DFT results

formula, space group, method, result
ScMnPt6, P4/mmm, r2SCAN meta-GGA, shortest Mn–Pt distance 2.77 Å; shortest Pt–Pt distance 2.77 Å; shortest Sc–Pt distance 2.79 Å
Y4CoCuS2, Amm2, DFT (PBEsol), electronic DOS in a window of about ±0.2 eV centered on the Fermi energy 0.620 states/eV per atom